Calculated properties

## Zn2SeS (space group P-4m2)
SevenNet-l3i5 (machine-learned potential) results
unit cell volume (4 atoms): 87.65 Å³

## Np₂Se₅ (space group P4₂/nmc)
PBEsol results
unit-cell volume (14 atoms): 300.4 Å³

## AlN₄ScY₂ (space group P4mm)
PET-OMAD-S (machine-learned potential) results
conventional cell volume (8 atoms): 98.80 Å³

## S₂ScTa (space group P6̄m2)
r²SCAN+SOC results
unit-cell volume: 79.87 Å³
number of formula units Z: 1